First-principles data

optPBE-vdW gives CdHg4STe4 (Imm2) a cell volume V of 701.0 Å³ and a number of formula units Z of 2.
DFT-r2SCAN predicts that GaCu₄Pd (F-43m) has a cell volume V of 307.9 Å³ and a number of atoms in the cell of 24.
DFT-PBEsol predicts that La2RhGa (Amm2) has a cell volume V of 195.2 Å³ and a number of atoms in the cell of 8.
DFT-r2SCAN gives NbCaSr₂O₆ (C2/m) a cell volume V of 289.0 Å³ and a number of formula units Z of 2.
DFT-PBEsol gives α-elemental magnesium a cell volume V of 44.99 Å³ and a number of atoms in the cell of 2.
DFT-PBEsol predicts that SnInCu (P2/m) has a cell volume V of 121.4 Å³, a number of atoms in the cell of 6 and a volume per atom of 20.23 Å³.
r2SCAN+rVV10 predicts that Nb₂TaRbO₈ (Cmcm) has a cell volume V (Z = 4) of 740.6 Å³.
DFT-PBEsol gives Fe₂CoNb₃ (P4/mmm) a cell volume V of 83.88 Å³, a number of formula units Z of 1 and a volume per atom of 13.98 Å³.